Simulation summary

YPt₂/SiGe(110) Schottky junction by r2SCAN → interface energy 0.14 J m-2
HfIr3 on Ge(111) by r2SCAN → interface energy 1.01 J m-2
Na/Ga₂AsSb(001) Schottky junction by r2SCAN → interface energy -0.93 J m-2
Zr/GaP(110) Schottky junction by r2SCAN → interface energy -1.89 J m-2